Simulation summary

* monoclinic Zn(OH)₂ [P2₁]: r2SCAN+rVV10, harmonic, at constant volume r2SCAN harmonic phonon heat capacity at 298 K 71.0 J/(mol K) [experiment: Zn(OH)2 (ε, P212121): heat capacity 17.3 cal/(mol K) (298.15 K)]
* trigonal LuAgMgS₃ [P3m1]: r2SCAN, harmonic, at constant volume r2SCAN harmonic phonon heat capacity at 298 K 138.6 J/(mol K)
* Cu2ZrIn [Fm-3m]: r2SCAN, harmonic, at constant volume r2SCAN harmonic phonon heat capacity at 298 K 96.0 J/(mol K)
* rock-salt LaTe: r2SCAN, harmonic, at constant volume r2SCAN harmonic phonon heat capacity at 298 K 48.8 J/(mol K)
* orthorhombic CsRbPtP₂ [Cmcm], element: Rb: r2SCAN+rVV10, harmonic, at constant volume r2SCAN harmonic phonon heat capacity at 298 K 117.0 J/(mol K)
* orthorhombic Nb₂Sn [Cmcm], element: Sn: r2SCAN, harmonic, at constant volume r2SCAN harmonic phonon heat capacity at 298 K 70.8 J/(mol K)
* orthorhombic Ca₂Pd₂Zn [Immm], element: Zn: r2SCAN, harmonic, at constant volume r2SCAN harmonic phonon heat capacity at 298 K 120.0 J/(mol K)
* Ca2SbI [R-3m]: r2SCAN+rVV10, harmonic, at constant volume r2SCAN harmonic phonon heat capacity at 298 K 96.4 J/(mol K)